Computed values

hybrid DFT (HSE06) predicts that full-Heusler Co2MnGe has a cell volume of 202.6 Å³, a number of formula units Z of 4 and a volume per atom of 12.66 Å³. DFT-PBEsol predicts that monoclinic SrLaZn2Si2 in C2/m has a cell volume (Z = 8) of 1073 Å³.